First-principles data

Within r2SCAN with HSE06 band edges, a Pd₃Ni electrode on a-ZrO₂ (remark: a learned potential made the glass; doubtful) is found to have a hole barrier of 3.066 eV.

Within G0W0 and the Bethe-Salpeter equation, for the lowest exciton, which may be dark or indirect, In2BP3O12 [P63/m] (on the r2SCAN structure) is found to have a calculated optical gap of 6.63 eV.

Within r2SCAN, interstitial Ag in AlMo(PO4)3 [R-3] is found to have a volume that one added Ag atom takes up of 9.7 Å³ and a change of the cell's net moment with one Ag atom added of 0.99 μB.

A slab model of the (110) surface of O₇Sr₂V₂ (about 12 Å thick (on the ordered crystal's own axes), with Se for the outermost O) was studied in HSE06, where its ionization potential equals 6.94 eV.

Within r2SCAN+rVV10 with HSE06 band edges, Ni(001) on rutile-type ZnF₂(110) is found to have an electron barrier of 1.79 eV.

H₃LaO₁₂S₃ [P6₃, #173] was studied in r2SCAN, where its hole mass (in the ab plane) equals 40 m_e and its hole mass (along c) equals 2.8 m_e.

Within r2SCAN, Fe₂S₃Se [Pm, #6] is found to have a mean phonon frequency (Fe) of 280 cm-1, a mean phonon frequency (Se) of 220 cm-1 and a mean phonon frequency (S) of 326 cm-1.

Within GW (G0W0 from r2SCAN), Cs4Si2AsP3 [Cm] is found to have a calculated band gap of 2.39 eV.